{"compound": "MnPdAu4", "space_group": "C2/m", "method": "r²SCAN", "Bader volume averaged over Mn sites [Å3]": 11.3, "Bader volume averaged over Pd sites [Å3]": 16.3, "Bader volume averaged over Au sites [Å3]": 18.4}
{"compound": "Ca2FePdO6", "space_group": "C2/m", "method": "r²SCAN+U", "d(log moment)/d(log volume)": 0.53, "K [GPa]": 156}